Simulation summary

SnIn7Mg4 (P-1) by r2SCAN meta-GGA => states at the Fermi level 0.38 per eV per atom
YTe2 (P4/nmm) by r2SCAN+rVV10 => states at the Fermi level 0.16 per eV per atom
Y3Mg3Ni2 (C2/m) by r2SCAN meta-GGA => states at the Fermi level 0.80 per eV per atom
Mg2Ru3Ga5 (C2/c) by r2SCAN meta-GGA => states at the Fermi level 0.37 per eV per atom